According to DFT-PBEsol, Sc4AlGaN6 (C2/m, No. 12) has a volume of the unit cell (Z = 2) of 251.0 Å³.
According to r2SCAN+rVV10, CdPbO2 (P4mm, No. 99) has a volume of the conventional unit cell (Z = 3) of 210.4 Å³.
At the DFT-PBEsol level, SiZr2NbO8 (P-4m2, No. 115) shows a volume of the unit cell (12 atoms) of 125.6 Å³ and a volume per atom of 10.46 Å³.
According to DFT-r2SCAN, Ba3Zr2O6 (I4/mmm) has a conventional cell volume of 385.0 Å³ and a number of formula units Z of 2.
According to PET-OMAD-S (machine-learned potential), W2MoS9 (Cmmm, No. 65) has a unit cell volume (24 atoms) of 647.7 Å³ and a volume per atom of 26.99 Å³.
According to DFT-PBEsol, Fe9Co7 (Pm-3m) has a volume of the conventional unit cell of 175.8 Å³ and a number of formula units Z of 1.
According to MS-PBEl, Zr4N (Cmmm) has a cell volume V of 195.8 Å³ and a number of formula units Z of 2.
According to PET-MAD-S 1.6 (machine-learned potential), Tl2InBr3 (Cmmm, No. 65) has a unit cell volume (12 atoms) of 383.2 Å³.
At the DFT-HSE06 level, Ti4O5 (I4/m, No. 87) shows a unit cell volume (18 atoms) of 177.9 Å³ and a volume per atom of 9.884 Å³.
At the r2SCAN+D3 level, MgVO2(OH)2 (P21212, No. 18) shows a unit cell volume (Z = 2) of 128.3 Å³.
According to MACE-MPA-0 (machine-learned potential), NiSn4 (I4/mmm, No. 139) has a conventional cell volume (10 atoms) of 242.7 Å³.
According to r2SCAN+D4, HfNbS6 (Pm) has a conventional cell volume (16 atoms) of 319.4 Å³.
According to DFT-r2SCAN, PbRuTeO6 (P312, No. 149) has a volume of the unit cell (9 atoms) of 128.3 Å³.
According to SevenNet-0 (machine-learned potential), CaO3 (Pmm2) (remark: doubtful: it relaxed to a cell whose proportions differ from the given one's by over 8%) has a volume of the conventional unit cell (Z = 1) of 43.61 Å³.
At the r2SCAN+rVV10 level, LaTiNi2Zn (I-4m2) shows a cell volume V of 171.0 Å³ and a number of formula units Z of 2.
According to DFT-r2SCAN, Sr4Sn2N (I41/amd, No. 141) has a cell volume V of 825.4 Å³, a number of atoms in the cell of 28 and a volume per atom of 29.48 Å³.